Task: estimate the r²SCAN result for Ca2CrN2 in C2/m.
Answer: field gradient Vzz (Cr) 11.6 ×10²¹ V/m², field gradient's asymmetry (Cr) 0.52, quadrupole coupling size (Cr) 42.0 MHz and highest NQR line (Cr) 21.9 MHz

Task: estimate the r2SCAN+U result for orthorhombic Ni$_{3}$OF$_{5}$ in Amm2.
Answer: field gradient Vzz (O) 16.6 ×10²¹ V/m², field gradient's asymmetry (O) 0.13, quadrupole coupling size (O) 10.3 MHz and highest NQR line (O) 3.08 MHz

Q: What does r2SCAN+U+rVV10 give for monoclinic Rb$_{2}$CoCl$_{5}$ in P2/m?
A: The field gradient Vzz (Co) is 10.0 ×10²¹ V/m², the field gradient's asymmetry (Co) is 0.06, the quadrupole coupling size (Co) is 102 MHz and the highest NQR line (Co) is 21.8 MHz.

Q: What does r²SCAN give for tetragonal Sr$_{2}$NiBiN in P4/mmm?
A: The field gradient Vzz (Sr) is 6.66 ×10²¹ V/m², the field gradient's asymmetry (Sr) is 0.35, the quadrupole coupling size (Sr) is 49.1 MHz, the highest NQR line (Sr) is 8.11 MHz, the field gradient Vzz (Ni) is 0.02 ×10²¹ V/m² and the field gradient Vzz (Bi) is 80.5 ×10²¹ V/m².

Q: What does r²SCAN give for monoclinic Y$_{4}$MnS$_{7}$ in Cm?
A: The field gradient Vzz (Mn) is -1.80 ×10²¹ V/m², the field gradient's asymmetry (Mn) is 0.26, the quadrupole coupling size (Mn) is 14.3 MHz and the highest NQR line (Mn) is 4.25 MHz.

Task: estimate the r²SCAN result for rhombohedral Rb$_{6}$AgF$_{12}$ in R$\bar{3}$.
Answer: field gradient Vzz (Rb) 3.54 ×10²¹ V/m², field gradient's asymmetry (Rb) 0.99, quadrupole coupling size (Rb) 11.4 MHz, highest NQR line (Rb) 6.58 MHz, field gradient Vzz (Ag) 0.105 ×10²¹ V/m² and field gradient's asymmetry (Ag) 0.00

Task: estimate the r²SCAN result for monoclinic Sc$_{6}$P$_{2}$Se$_{3}$S in C2/m.
Answer: field gradient Vzz (P) 0.10 ×10²¹ V/m², field gradient's asymmetry (P) 0.23, field gradient Vzz (S) -0.27 ×10²¹ V/m², field gradient's asymmetry (S) 0.98, quadrupole coupling size (S) 0.461 MHz and highest NQR line (S) 0.264 MHz

Task: estimate the r²SCAN result for monoclinic KBeInF$_{6}$ in P2$_{1}$/m.
Answer: field gradient Vzz (K) 0.68 ×10²¹ V/m², field gradient's asymmetry (K) 0.38, quadrupole coupling size (K) 0.995 MHz, highest NQR line (K) 0.509 MHz, field gradient Vzz (Be) -0.168 ×10²¹ V/m² and field gradient's asymmetry (Be) 0.99

Task: estimate the r2SCAN+U result for rhombohedral RbBa$_{2}$Ni$_{2}$F$_{9}$ in R3m.
Answer: field gradient Vzz (Rb) 1.37 ×10²¹ V/m², field gradient's asymmetry (Rb) 0.00, quadrupole coupling size (Rb) 4.42 MHz and highest NQR line (Rb) 2.21 MHz

Task: estimate the r²SCAN result for rhombohedral Y$_{8}$CAs$_{4}$S$_{3}$ in R$\bar{3}$m.
Answer: field gradient Vzz (C) -0.35 ×10²¹ V/m², field gradient's asymmetry (C) 0.00, field gradient Vzz (S) -1.65 ×10²¹ V/m², field gradient's asymmetry (S) 0.27, quadrupole coupling size (S) 2.77 MHz and highest NQR line (S) 1.40 MHz

Q: What does r²SCAN give for rhombohedral TiNbC$_{2}$ in R$\bar{3}$m?
A: The field gradient Vzz (Ti) is 0.56 ×10²¹ V/m², the field gradient's asymmetry (Ti) is 0.00, the quadrupole coupling size (Ti) is 3.32 MHz, the highest NQR line (Ti) is 0.712 MHz, the field gradient Vzz (Nb) is -1.11 ×10²¹ V/m² and the field gradient's asymmetry (Nb) is 0.00.

Q: What does r2SCAN+U give for Cs3CeF6 in Fm-3m?
A: The field gradient Vzz (Ce) is 0.00 ×10²¹ V/m², the field gradient Vzz (F) is -1.45 ×10²¹ V/m² and the field gradient's asymmetry (F) is 0.00.

Q: What does r²SCAN give for monoclinic Rb$_{3}$K$_{2}$IO$_{6}$ in C2/m?
A: The field gradient Vzz (K) is 5.30 ×10²¹ V/m², the field gradient's asymmetry (K) is 0.08, the quadrupole coupling size (K) is 7.73 MHz, the highest NQR line (K) is 3.87 MHz, the field gradient Vzz (I) is -0.37 ×10²¹ V/m² and the field gradient's asymmetry (I) is 0.56.

Q: What does r²SCAN give for BaYCuSeS2 in Cmcm?
A: The field gradient Vzz (Cu) is -1.93 ×10²¹ V/m², the field gradient's asymmetry (Cu) is 0.96, the quadrupole coupling size (Cu) is 10.3 MHz, the highest NQR line (Cu) is 5.87 MHz, the field gradient Vzz (Se) is -7.72 ×10²¹ V/m² and the field gradient's asymmetry (Se) is 0.66.

Task: estimate the r²SCAN result for Mn2Pt5Cu in I4/mmm.
Answer: field gradient Vzz (Mn) 1.80 ×10²¹ V/m², field gradient's asymmetry (Mn) 0.13, quadrupole coupling size (Mn) 14.4 MHz, highest NQR line (Mn) 4.30 MHz, field gradient Vzz (Cu) -1.73 ×10²¹ V/m² and field gradient's asymmetry (Cu) 0.00

Task: estimate the r²SCAN result for LaRh2Bi2 in P4/nmm.
Answer: field gradient Vzz (La) 2.12 ×10²¹ V/m², field gradient's asymmetry (La) 0.00, quadrupole coupling size (La) 10.5 MHz and highest NQR line (La) 2.26 MHz

Task: estimate the r²SCAN result for tetragonal Fe$_{2}$CoB$_{2}$ in P4/mbm.
Answer: field gradient Vzz (Fe) 1.00 ×10²¹ V/m², field gradient's asymmetry (Fe) 0.16, field gradient Vzz (Co) 6.28 ×10²¹ V/m², field gradient's asymmetry (Co) 0.00, quadrupole coupling size (Co) 63.7 MHz and highest NQR line (Co) 13.7 MHz

Task: estimate the r²SCAN result for triclinic Bi$_{6}$Ti$_{3}$TeO$_{18}$ in P1.
Answer: field gradient Vzz (Te) -5.00 ×10²¹ V/m² and field gradient's asymmetry (Te) 0.32

Q: What does r²SCAN give for monoclinic HfZrTiNi$_{4}$As$_{4}$ in Pm?
A: The field gradient Vzz (Hf) is -9.75 ×10²¹ V/m², the field gradient's asymmetry (Hf) is 0.01, the quadrupole coupling size (Hf) is 795 MHz, the highest NQR line (Hf) is 170 MHz, the field gradient Vzz (Zr) is -5.99 ×10²¹ V/m² and the field gradient's asymmetry (Zr) is 0.98.

Q: What does r2SCAN+rVV10 give for triclinic C$_{14}$H$_{15}$ClN$_{2}$OPd in P$\bar{1}$?
A: The field gradient Vzz (O) is 20.8 ×10²¹ V/m², the field gradient's asymmetry (O) is 0.74, the quadrupole coupling size (O) is 12.9 MHz, the highest NQR line (O) is 3.55 MHz, the field gradient Vzz (Cl) is 8.56 ×10²¹ V/m² and the field gradient's asymmetry (Cl) is 0.30.

Task: estimate the r²SCAN result for hexagonal Ba$_{5}$Rh$_{3}$N$_{3}$ in P$\bar{6}$2m.
Answer: field gradient Vzz (Rh) -13.1 ×10²¹ V/m², field gradient's asymmetry (Rh) 0.21, field gradient Vzz (N) -4.10 ×10²¹ V/m², field gradient's asymmetry (N) 0.52, quadrupole coupling size (N) 2.03 MHz and highest NQR line (N) 1.79 MHz

Q: What does r²SCAN give for tetragonal La$_{2}$CuAu$_{3}$Ga$_{4}$ in P$\bar{4}$m2?
A: The field gradient Vzz (La) is 5.91 ×10²¹ V/m², the field gradient's asymmetry (La) is 0.07, the quadrupole coupling size (La) is 29.4 MHz, the highest NQR line (La) is 6.31 MHz, the field gradient Vzz (Cu) is -0.38 ×10²¹ V/m² and the field gradient's asymmetry (Cu) is 0.00.

Task: estimate the r²SCAN result for tetragonal BaPdZnIn$_{2}$ in P4/nmm.
Answer: field gradient Vzz (Ba) 4.90 ×10²¹ V/m², field gradient's asymmetry (Ba) 0.00, quadrupole coupling size (Ba) 28.0 MHz, highest NQR line (Ba) 14.0 MHz, field gradient Vzz (Pd) -3.22 ×10²¹ V/m² and field gradient's asymmetry (Pd) 0.00

Q: What does r²SCAN give for tetragonal RbRa$_{4}$F$_{10}$ in I4/mmm?
A: The field gradient Vzz (Rb) is -1.90 ×10²¹ V/m², the field gradient's asymmetry (Rb) is 0.00, the quadrupole coupling size (Rb) is 6.12 MHz and the highest NQR line (Rb) is 3.06 MHz.

Q: What does r²SCAN give for TaV14Mo in Cmmm?
A: The field gradient Vzz (Ta) is -3.06 ×10²¹ V/m², the field gradient's asymmetry (Ta) is 0.81, the quadrupole coupling size (Ta) is 235 MHz, the highest NQR line (Ta) is 46.8 MHz, the field gradient Vzz (Mo) is 1.47 ×10²¹ V/m² and the field gradient's asymmetry (Mo) is 0.75.

Task: estimate the r2SCAN+rVV10 result for rhombohedral NaPb$_{2}$GaI$_{6}$ in R3.
Answer: field gradient Vzz (Na) 0.026 ×10²¹ V/m², field gradient's asymmetry (Na) 0.00, quadrupole coupling size (Na) 0.065 MHz, highest NQR line (Na) 0.032 MHz, field gradient Vzz (Ga) 0.059 ×10²¹ V/m² and field gradient's asymmetry (Ga) 0.00

Task: estimate the r²SCAN result for RaAlH5 in Pna21.
Answer: field gradient Vzz (Ra) -6.96 ×10²¹ V/m², field gradient's asymmetry (Ra) 0.95, field gradient Vzz (Al) -1.68 ×10²¹ V/m², field gradient's asymmetry (Al) 0.27, quadrupole coupling size (Al) 5.95 MHz and highest NQR line (Al) 1.76 MHz

Task: estimate the r2SCAN+rVV10 result for orthorhombic BaPaS$_{3}$ in Pnma.
Answer: field gradient Vzz (Ba) -4.77 ×10²¹ V/m², field gradient's asymmetry (Ba) 0.05, quadrupole coupling size (Ba) 27.2 MHz and highest NQR line (Ba) 13.6 MHz

Q: What does r2SCAN+rVV10 give for Sr(ClO2)2 in Ccce?
A: The field gradient Vzz (Sr) is 4.17 ×10²¹ V/m², the field gradient's asymmetry (Sr) is 0.29, the quadrupole coupling size (Sr) is 30.7 MHz, the highest NQR line (Sr) is 5.09 MHz, the field gradient Vzz (Cl) is -54.8 ×10²¹ V/m² and the field gradient's asymmetry (Cl) is 0.47.

Task: estimate the r2SCAN+rVV10 result for Cs2MnTe3 in Cmcm.
Answer: field gradient Vzz (Cs) 3.59 ×10²¹ V/m², field gradient's asymmetry (Cs) 0.84, quadrupole coupling size (Cs) 0.298 MHz, highest NQR line (Cs) 0.059 MHz, field gradient Vzz (Mn) -4.45 ×10²¹ V/m² and field gradient's asymmetry (Mn) 0.62

Q: What does r²SCAN give for orthorhombic Ca$_{2}$Pt$_{4}$Ge$_{3}$ in Cmce?
A: The field gradient Vzz (Ca) is 1.40 ×10²¹ V/m², the field gradient's asymmetry (Ca) is 0.72, the quadrupole coupling size (Ca) is 1.38 MHz and the highest NQR line (Ca) is 0.280 MHz.

Task: estimate the r2SCAN+U+rVV10 result for triclinic MnPO$_{3}$F·2H$_{2}$O in P$\bar{1}$.
Answer: field gradient Vzz (Mn) 1.46 ×10²¹ V/m², field gradient's asymmetry (Mn) 0.57, quadrupole coupling size (Mn) 11.7 MHz, highest NQR line (Mn) 3.31 MHz, field gradient Vzz (P) 7.52 ×10²¹ V/m² and field gradient's asymmetry (P) 0.07